First-principles data

Calculations on cubic MnIrCoSn in F-43m, #216 with TPSS yield a total spin moment of 5.02 μB/formula unit.
Calculations on Nb2FeC in P63/mmc with PBE yield a magnetic moment of 1.67 μB/formula unit.
With r2SCAN, we obtain for Mn2NiIr in P4/mmm a net magnetic moment of 0.00 μB per formula unit.
With LDA, we obtain for tetragonal Re4Fe2PtNi3 in P4mm, #99 (remark: another spin order may be lower) a total spin moment of 3.98 μB per formula unit.
With PBEsol, we obtain for tetragonal Hf4MnFe3 in P4/mmm, #123 a total magnetic moment of 0.00 μB/formula unit.
Calculations on tetragonal FeGaAl in P4/nmm, #129 with r2SCAN yield a net magnetic moment of 0.00 μB per formula unit.
With r2SCAN, we obtain for hexagonal Fe3GaSi2 in P6/mmm, #191 (remark: other calculations of this phase find no net moment) a magnetic moment per formula unit of 5.05 μB.
With r2SCAN, we obtain for hexagonal AuInO2 in P6_3/mmc, #194 a total magnetic moment of 0.00 μB per formula unit.
Calculations on tetragonal CeRu2Si2 in I4/mmm, #139 with SCAN yield a net magnetic moment of 1.0 μB per formula unit.
With PBEsol+SOC, we obtain for MnSi2 in I4/mmm (remark: other calculations of this phase find no net moment) a total spin moment of 0.91 μB per formula unit.
With LDA+U, we obtain for trigonal SnVAsO6 in P312, #149 (remark: not the ground state) a total magnetic moment per formula unit of 2.00 μB.
With vdW-DF, we obtain for rhombohedral Mn3Fe3Co in R3m, #160 (remark: not the ground state; doubtful) a total magnetic moment of 2.68 μB/formula unit.